Simulation summary

* RbTlGa2Se2Te2 (space group F222): PBEsol cell volume (Z = 4) 920.9 Å³
* Ag2Ga (space group P2/m): MS0 cell volume (Z = 2) 98.31 Å³
* Cd3S2Se (space group Cc): r²SCAN (remark: doubtful: two programs disagree under PBEsol) cell volume 637.3 Å³, number of atoms in the cell 24
* Mn(SO4)2 (space group R3): r²SCAN+U cell volume (hexagonal axes) 1219 Å³, number of formula units Z 9
* orthorhombic tridymite (silica) (space group C2221): PBEsol cell volume (Z = 8) 369.1 Å³
* Y4BiS3 (space group Cmmm): SevenNet-0 (machine-learned potential) cell volume (Z = 2) 379.1 Å³, volume per atom 23.70 Å³
* orthorhombic LaScO3 (space group Pnma): r²SCAN cell volume 266.5 Å³, number of atoms in the cell 20
* Au4AgSn (space group Cmmm): HSE06 cell volume (Z = 2) 221.8 Å³
* LaAg2IrO6 (space group P21/c): r²SCAN cell volume 269.6 Å³, number of atoms in the cell 20
* Ba6Sr4Mg2Ga2OsTa2W3O30 (space group P3m1): r²SCAN+U cell volume (Z = 1) 660.0 Å³
* NbOsAs (space group F-43m): MS2 cell volume 210.2 Å³, number of formula units Z 4, volume per atom 17.52 Å³
* CuSn2Sb3 (space group Cc): r²SCAN+rVV10 cell volume 749.8 Å³, number of formula units Z 4